First-principles data

Task: estimate the r2SCAN result for Cu 2p core electrons in Cu2Ti [Cmcm] (reference: copper, in space group 225).
Answer: binding energy with respect to E_F 933.48 eV, XPS chemical shift 0.78 eV, initial-state contribution to the core-level shift 0.97 eV and final-state contribution to the CLS -0.19 eV

Task: estimate the r2SCAN result for the Ag 3d core level of Pm7AgCl12 [R-3] (reference: silver, in space group 225).
Answer: binding energy with respect to E_F 368.90 eV, XPS chemical shift 0.60 eV, initial-state contribution to the core-level shift 1.10 eV and final-state contribution to the CLS -0.49 eV

Task: estimate the r2SCAN+U result for W 4f7/2 core electrons in tungsten dioxide [P42/mnm] (remark: The crystal has few states at the Fermi level, so the lifted electron may raise that level in the supercell, and the energy with it. In r2SCAN such crystals' lines lay up to 0.8 eV above those with the electron taken out).
Answer: binding energy with respect to E_F 32.71 eV

Q: What does r2SCAN give for B 1s core electrons in tetragonal tungsten monoboride (reference: ZrB2, in space group 191)?
A: The binding energy with respect to E_F is 189.02 eV, the XPS chemical shift is 1.12 eV, the initial-state contribution to the core-level shift is 1.21 eV and the final-state contribution to the CLS is -0.08 eV.

Task: estimate the r2SCAN result for Ru 3d core electrons in Ga3RuY [Pm-3m] (reference: ruthenium, in space group 194).
Answer: binding energy with respect to E_F 279.16 eV, XPS chemical shift -0.84 eV, initial-state contribution to the core-level shift -1.03 eV and final-state contribution to the CLS 0.19 eV

Task: estimate the r2SCAN result for the C 1s core level of Nb2GaC MAX phase [P63/mmc] (reference: graphite, in space group 194).
Answer: binding energy with respect to E_F 282.98 eV, XPS chemical shift -1.42 eV, initial-state contribution to the core-level shift -0.25 eV and final-state contribution to the CLS -1.17 eV

Task: estimate the r2SCAN result for Sr 3d core electrons in MnCuSr2O3S [P4/nmm] (reference: strontium, in space group 225).
Answer: binding energy with respect to E_F 132.46 eV, XPS chemical shift -1.74 eV, initial-state contribution to the core-level shift -2.79 eV and final-state contribution to the CLS 1.05 eV

Q: What does r2SCAN give for Nb 3d core electrons in Rh2V3Nb3 [R32] (reference: niobium, in space group 229)?
A: The binding energy with respect to E_F is 202.85 eV, the XPS chemical shift is 0.55 eV, the initial-state contribution to the core-level shift is 0.47 eV and the final-state contribution to the CLS is 0.08 eV.

Q: What does HSE06 give for the Bi 4f7/2 core level of Y2BiO2 [I4/mmm]?
A: The binding energy with respect to E_F is 154.79 eV.

Task: estimate the HSE06 result for Cu 2p3/2 core electrons in thiospinel V2CuS4.
Answer: binding energy with respect to E_F 928.35 eV

Q: What does HSE06 give for Si 2p3/2 core electrons in NiCo3Si8 [Pm-3m]?
A: The binding energy with respect to E_F is 99.37 eV.

Q: What does r2SCAN give for Y 3d core electrons in Y3C4 [P4/mnc] (reference: yttrium, in space group 194)?
A: The binding energy with respect to E_F is 155.51 eV, the XPS chemical shift is -0.29 eV, the initial-state contribution to the core-level shift is -0.97 eV and the final-state contribution to the CLS is 0.68 eV.

Task: estimate the HSE06 result for C 1s core electrons in orthorhombic dimolybdenum carbide.
Answer: binding energy with respect to E_F 283.13 eV

Task: estimate the HSE06 result for the Te 3d5/2 core level of Nb3Te [Pm-3n].
Answer: binding energy with respect to E_F 571.44 eV